We ran MACE-MPA-0 (machine-learned potential) on Ta<sub>2</sub>W<sub>3</sub>Nb in Cmm2, orthorhombic and found that its cell volume is 205.8 Å³, its number of formula units Z is 2 and its volume per atom is 17.15 Å³. When CoGaF<sub>6</sub> in R-3, rhombohedral is calculated with GGA-PBEsol, the unit cell volume (hexagonal axes, Z = 3) is 285.5 Å³.